DFT results

With r²SCAN+D3(BJ), we obtain for CsMgF3 [Pm-3m] a formation energy per atom of -3.49 eV atom⁻¹.
Calculations on RbLiSiF6 [P6_3mc] with r²SCAN yield a formation energy per atom of -3.36 eV atom⁻¹.
Calculations on K2PtTe2 [Immm] with HSE06 yield a formation energy per atom of -0.96 eV atom⁻¹.
With LDA, we obtain for CuCo2Ge2 [Pmma] (remark: doubtful: it includes the strain energy of another functional's geometry) a formation energy per atom of -0.22 eV atom⁻¹.